Computed values

Formula & Space group & Method & Result \\
\hline
hexagonal HfTi$_{2}$ & P6/mmm, no. 191 & DFT (r2SCAN) & volume of the unit cell 57.42 Å³; number of atoms in the cell 3 \\
In2GaP3 & P3m1 & GFN1-xTB (tight binding) & volume of the unit cell 149.2 Å³; number of formula units Z 1 \\
tetragonal TlCd & P4/mmm, no. 123 & DFT-LDA & volume of the unit cell 47.36 Å³; number of formula units Z 1 \\
ScAgGe & P-62m & SevenNet-l3i5 (machine-learned potential) & volume of the unit cell 170.0 Å³; number of formula units Z 3; volume per atom 18.88 Å³ \\
tetragonal AuCu$_{2}$PSe$_{4}$ & I$\bar{4}$2m, no. 121 & DFT (PBEsol) & volume of the unit cell (16 atoms) 338.1 Å³ \\
monoclinic silicon diphosphate & C2/c, no. 15 & DFT (r2SCAN) & volume of the unit cell 418.4 Å³; number of formula units Z 4; volume per atom 10.46 Å³ \\
monoclinic LuSbS$_{4}$ & C2/c, no. 15 & hybrid DFT (HSE06) & volume of the unit cell 536.1 Å³; number of formula units Z 4 \\
monoclinic Ta$_{3}$NbC$_{2}$ & Pm, no. 6 & DFT (r2SCAN) & volume of the unit cell 83.42 Å³; number of formula units Z 1 \\
hexagonal Sc$_{6}$Sn$_{2}$As & P$\bar{6}$2m, no. 189 & DFT (r2SCAN) & volume of the unit cell (Z = 1) 200.6 Å³; volume per atom 22.29 Å³ \\
hexagonal KRbLa$_{2}$O$_{4}$ & P$\bar{6}$m2, no. 187 & MACE-MPA-0 (machine-learned potential) & volume of the unit cell 157.5 Å³; number of formula units Z 1 \\
monoclinic AgCd$_{2}$GaTe$_{2}$S$_{2}$ & Cm, no. 8 & r2SCAN+rVV10 & volume of the unit cell (Z = 2) 462.6 Å³; volume per atom 28.91 Å³ \\
yttrium monoaluminate perovskite & - & DFT (r2SCAN) & volume of the unit cell (Z = 4) 203.3 Å³; volume per atom 10.17 Å³ \\
BaMgAg2Nb2O8 & P-3 & hybrid DFT (HSE06) & volume of the unit cell (14 atoms) 206.6 Å³ \\
rhombohedral Li$_{4}$SrSb$_{2}$ & R$\bar{3}$m, no. 166 & B1WC & volume of the unit cell (hexagonal axes) 474.1 Å³; number of formula units Z 3 \\
Ce2Mo2C3 & C2/m & DFT (r2SCAN) & volume of the unit cell (Z = 2) 212.5 Å³; volume per atom 15.18 Å³ \\
orthorhombic ZrMn$_{2}$Fe$_{3}$P$_{3}$ & Amm2, no. 38 & DFT (r2SCAN) & volume of the unit cell (18 atoms) 236.9 Å³; volume per atom 13.16 Å³ \\